r2SCAN gives Ba2PtZn7 (P-4m2) a cell volume V (Z = 1) of 215.8 Å³ and a volume per atom of 21.58 Å³.